Calculated properties

formula & space group & functional & ε∞ (HSE06) \\
\hline
BaCo2(AsO4)2 & P-3 & HSE06, on the structure from r2SCAN+U & 2.76 \\
SnMo2O8 & P2_13 & HSE06, on the structure from r2SCAN & 3.11 \\
warwickite-type MgGaO(BO3) & - & HSE06, on the structure from r2SCAN & 3.07 \\
Li3CuNb4O12 & P1 & HSE06, on the structure from r2SCAN & 5.03 \\